DFT results

Q: What does r2SCAN meta-GGA give for PbBi2F8 in C2/m?
A: The 6s orbital population per Pb atom (occupied states) is 1.9, the barycentre of the filled part of the Pb 6s band referenced to the valence band edge Ev is -4.87 eV, the 6p orbital population per Pb atom (occupied states) is 0.6, the barycentre of the filled part of the Pb 6p band referenced to the valence band edge Ev is -3.48 eV, the 6s orbital population per Bi atom (occupied states) is 1.9 and the barycentre of the filled part of the Bi 6s band referenced to the valence band edge Ev is -7.13 eV.